Calculated properties

Compound	Space group	Method	Result
Ni3VTe4	P-43m	r²SCAN	EFG tensor eigenvalue Vzz for Ni 0.54 ×10²¹ V/m²; EFG asymmetry (Ni) 0.00; Ni quadrupolar coupling constant CQ (absolute value) 2.10 MHz; frequency of the uppermost Ni NQR line 1.05 MHz; EFG tensor eigenvalue Vzz for V 0.00 ×10²¹ V/m²; EFG tensor eigenvalue Vzz for Te -15.6 ×10²¹ V/m²
YScRuIn	P4mm	r²SCAN	EFG tensor eigenvalue Vzz for Ru 4.24 ×10²¹ V/m²; EFG asymmetry (Ru) 0.00; Ru quadrupolar coupling constant CQ (absolute value) 47.1 MHz; frequency of the uppermost Ru NQR line 14.1 MHz; EFG tensor eigenvalue Vzz for In -4.64 ×10²¹ V/m²; EFG asymmetry (In) 0.00
Zr2TiPt9	P4/mmm	r²SCAN	EFG tensor eigenvalue Vzz for Zr 0.09 ×10²¹ V/m²; EFG asymmetry (Zr) 0.00; Zr quadrupolar coupling constant CQ (absolute value) 0.394 MHz; frequency of the uppermost Zr NQR line 0.118 MHz; EFG tensor eigenvalue Vzz for Ti -0.04 ×10²¹ V/m²
C7H13NO4	Pc	r²SCAN+rVV10	EFG tensor eigenvalue Vzz for N -7.00 ×10²¹ V/m²; EFG asymmetry (N) 0.38; N quadrupolar coupling constant CQ (absolute value) 3.46 MHz; frequency of the uppermost N NQR line 2.92 MHz
Y4CTe3	Cmmm	r²SCAN+rVV10	EFG tensor eigenvalue Vzz for C -0.84 ×10²¹ V/m²; EFG asymmetry (C) 0.07
zircon-type ytterbium vanadate	-	r²SCAN	EFG tensor eigenvalue Vzz for V -3.78 ×10²¹ V/m²; EFG asymmetry (V) 0.10; V quadrupolar coupling constant CQ (absolute value) 4.75 MHz; frequency of the uppermost V NQR line 1.02 MHz; EFG tensor eigenvalue Vzz for O 2.05 ×10²¹ V/m²; EFG asymmetry (O) 0.85
Fe3Co3Si2	Pmmm	r²SCAN	EFG tensor eigenvalue Vzz for Si 1.76 ×10²¹ V/m²; EFG asymmetry (Si) 0.58
CaLaGa	P63/mmc	r²SCAN	EFG tensor eigenvalue Vzz for Ca -0.12 ×10²¹ V/m²; EFG asymmetry (Ca) 0.00; Ca quadrupolar coupling constant CQ (absolute value) 0.115 MHz; frequency of the uppermost Ca NQR line 0.025 MHz; EFG tensor eigenvalue Vzz for La -5.55 ×10²¹ V/m²; EFG asymmetry (La) 0.00